DFT results

Task: estimate the DFT-r2SCAN result for bismuth zinc oxide (BiZnO$_{3}$) in P-1, no. 2.
Answer: elastic tensor component C$_{45}$ 0.8 GPa, elastic tensor component C$_{46}$ -2.0 GPa and elastic tensor component C$_{56}$ -1.9 GPa

Q: What does DFT-r2SCAN give for Mg3Ir4Si in I4/mmm?
A: The ΔH$_{f}$ is -0.54 eV/atom.

Task: estimate the DFT-r2SCAN result for Al4BN4Sb in R3m (at 1 GPa).
Answer: cell volume per atom 12.4 Å³ per atom

Q: What does DFT-r2SCAN give for Y3PdN in Cmcm?
A: The Fermi-level DOS projected onto Y 4d orbitals (per eV per Y atom) is 0.73, the Fermi-level DOS projected onto Pd 4d orbitals (per eV per Pd atom) is 0.14 and the Fermi-level DOS projected onto N 2p orbitals (per eV per N atom) is 0.080.

Task: estimate the DFT-r2SCAN result for the Zr-Ni-Pt-In compound ZrNiPtIn in F-43m, no. 216.
Answer: Re ε$_{r}$ at 633 nm wavelength 3.4 and dielectric loss factor ε″ at 633 nm wavelength 16

Task: estimate the SCAN result for β-NaBH$_{4}$ in P4$_{2}$/nmc, no. 137.
Answer: ΔH$_{f}$ -0.40 eV/atom
As measured, NaBH4 (Fm-3m) has a formation enthalpy of -43.82 kcal/mol, or -0.3167 eV/atom (298 K).

Task: estimate the r2SCAN+rVV10 result for a (100) slab of Zr-Ni-Sn compound Zr$_{2}$Ni$_{2}$Sn in P4$_{2}$/mnm, no. 136 (14.0 Å film) (remark: doubtful: it includes the strain energy of another functional's geometry).
Answer: surface energy γ 2.24 J m-2

Task: estimate the DFT-r2SCAN result for Rb2K3NaF6 in C2/m.
Answer: E above hull 39 meV atom⁻¹, atomisation energy per atom 3.74 eV/atom and ρ 3.11 g/cm^3